r2SCAN+rVV10 predicts that amorphous Hf0.7La0.3OxNy (N/(N+O) = 0.31) (remark: a learned potential made the glass; this method failed its lab check; its conductivities tend to be low) has a Allen-Feldman thermal conductivity (100 K) of 0.405 W/(m K), a Allen-Feldman thermal conductivity (150 K) of 0.539 W/(m K), a Allen-Feldman thermal conductivity (200 K) of 0.639 W/(m K), a Allen-Feldman thermal conductivity (250 K) of 0.709 W/(m K), a Allen-Feldman thermal conductivity (400 K) of 0.820 W/(m K) and a Allen-Feldman thermal conductivity (500 K) of 0.854 W/(m K).